{"compound": "titanium tin carbide MAX phase", "method": "HSE06", "formation energy [eV/atom]": -0.81}
{"compound": "orthorhombic RaAg₂GeO₄", "space_group": "I222", "method": "r²SCAN", "formation energy [eV/atom]": -1.54}
{"compound": "tetragonal Ti₂PtZn intermetallic", "space_group": "I4/mmm", "method": "r²SCAN", "quadrupole coupling size (Zn) [MHz]": 11.7, "highest NQR line (Zn) [MHz]": 3.50}
{"compound": "CsTlSeO3", "space_group": "P-3m1", "method": "r²SCAN", "mean electron effective mass [m_e]": 0.55}
{"compound": "FeInF6", "space_group": "R-3", "method": "r²SCAN+U", "shear modulus [GPa]": 29.0, "Young's modulus [GPa]": 61.5, "Poisson ratio": 0.06, "density [g/cm³]": 4.34, "hydrostatic bulk modulus [GPa]": 18.0, "universal anisotropy index": 4.3}
{"compound": "monoclinic BiSbTe₃", "space_group": "P2/m", "system": "Sbᵢ defect", "method": "r²SCAN+rVV10 with HSE06 band edges", "remark": "further charges may be stable", "transition level above valence band (+3/+1) [eV]": 0.51, "transition level below conduction band (+3/+1) [eV]": 0.13}
{"compound": "TaFeB", "space_group": "P-62m", "method": "r²SCAN", "resistivity times mean free path along worst axis [×10⁻¹⁶ Ω m²]": 37.7, "spin polarisation of current [%]": -5}
{"compound": "cubic lutetium thallium carbide Lu₃TlC", "space_group": "Pm3̄m", "method": "HSE06 + SOC", "undoped Seebeck coefficient with scattering by density of states (300 K) [μV/K]": 30, "undoped Seebeck coefficient with scattering by density of states (600 K) [μV/K]": 7, "undoped Seebeck coefficient with scattering by density of states (900 K) [μV/K]": -7}